GaGeS (space group No. 166) by r²SCAN+rVV10 → highest phonon frequency 330 cm-1, mean phonon frequency 205 cm-1, Debye temperature of the mean phonon frequency 393 K, widest phonon gap 30 cm-1, zero point energy 38.1 meV/atom, isochoric specific heat at 298 K 0.390 J/(g K)
Na6CdCl8 (space group Fm-3m) by r2SCAN → highest phonon frequency 253 cm-1, highest longitudinal phonon frequency at gamma 253 cm-1, mean phonon frequency 146 cm-1, Debye temperature of the mean phonon frequency 280 K, widest phonon gap 0 cm-1, zero point energy 27.2 meV/atom